Calculated properties

Compound  Symmetry  System  Method  Remark  Result
Ag6AsPS8  Pm  -2.4% uniaxial strain along [100], other dimensions held  HSE06  without LO-TO splitting  top optical phonon 542 cm⁻¹
tetragonal ScMg₂ intermetallic  I4/mmm, #139  -  r²SCAN  -  mean Bader basin volume (Sc) 18.9 Å³; mean Bader basin volume (Mg) 25.1 Å³
cubic lithium yttrium carbide (LiYC)  F-43m, #216  -  PBEsol  without LO-TO splitting  top optical phonon 444 cm⁻¹
rhombohedral MoTeS  R3m, #160  -  r2SCAN and r2SCAN+rVV10  signs depend on the cell's orientation  electrons' part of the Pockels coefficient (r33) -6.28 pm/V; electrons' part of the Pockels coefficient (r13) 0.04 pm/V; electrons' part of the Pockels coefficient (r51) 0.10 pm/V; electrons' part of the Pockels coefficient (r22) -0.08 pm/V
rhombohedral Nb₄Ca₃O₁₂F₂  R-3m, #166  -  r²SCAN  -  field gradient Vzz (Ca) -4.51 ×10²¹ V/m²; field gradient's asymmetry (Ca) 0.25; quadrupole coupling size (Ca) 4.45 MHz; highest NQR line (Ca) 0.948 MHz; field gradient Vzz (F) -1.79 ×10²¹ V/m²; field gradient's asymmetry (F) 0.00
orthorhombic scandium cobalt phosphide (Sc₂CoP)  Amm2, #38  -  PBEsol  -  bulk modulus 117 GPa
triclinic C₂₂H₂₂N₄  P-1, #2  -  r2SCAN+rVV10  -  electron density of states mass 5.5 m_e; effective density of conduction states at 300 K 3.2e+20 per cm³; distance to the next conduction band 0.16 eV; hole mass 8.6 m_e; hole density of states mass 7.8 m_e; effective density of valence states at 300 K 5.5e+20 per cm³
C-type aluminum metaphosphate  Cc, #9  -  r²SCAN  -  electron mass (along b) 0.52 m_e; electron mass (along a) 0.53 m_e; electron mass (normal to the ab plane) 0.54 m_e
C12H11CdN9O3  C2  -  r2SCAN+rVV10  -  mean Bader charge (Cd) 1.40 e; mean Bader charge (C) 0.88 e; mean Bader charge (O) -1.22 e; mean Bader charge (N) -1.29 e; mean Bader charge (H) 0.29 e
Ag2InGaS4  I-42m  (001) surface  r²SCAN  -  surface energy 0.37 J/m²
cubic Laves phase PrMg₂ (111) deposited on cubic LaMg₂ (111)  -  -  r2SCAN+rVV10  -  work of separation 2.02 J/m²; shortest distance across 3.06 Å; contact potential -0.592 eV
HoNiSb2  P4/nmm  -  r²SCAN  -  states at the Fermi level 0.53 per eV per atom